First-principles data

ordered NbTe0.5S1.5 [#6] by r2SCAN+rVV10 -> elastic constant (C44) 11.2 GPa, elastic constant (C55) 12.2 GPa, elastic constant (C66) 55.5 GPa, elastic constant (C15) 3.2 GPa, elastic constant (C25) -1.9 GPa, elastic constant (C35) 0.6 GPa
germanium(IV) oxide (GeO2) [#40], at T = 300 K by r2SCAN -> cubic forces at classical thermal displacements percent of harmonic 15
TaTi2SnSe8 [#156], Ti-site Bi (site 2 of 2), 16.7% Bi doping by rev-vdW-DF2 -> density of states within about 0.4 eV of the Fermi level 0.366 states/eV per atom
Hf2TaSe3Te3 [P3m1], -1.5% biaxial strain in the (0001) plane by r2SCAN+D3(BJ) -> volume 26.0 Å³/atom
Tl3Ba2NpS6 [#12] by r2SCAN+rVV10 -> electron mass (normal to the ab plane) 4.1 m_e, electron mass (along b) 4.2 m_e, electron mass (along a) 18 m_e
TiIrRhGa [#119] by PBEsol+DMFT -> calculated band gap 0.00 eV
Fe3AlSi2 [P4/mmm] by r2SCAN -> highest phonon frequency 447 cm-1, mean phonon frequency 303 cm-1, Debye temperature of the mean phonon frequency 580 K, widest phonon gap 0 cm-1, zero point energy 56.3 meV/atom, isochoric specific heat at 298 K 0.497 J/(g K)
MgHfO2 [#160] by r2SCAN -> formation energy -2.67 eV/atom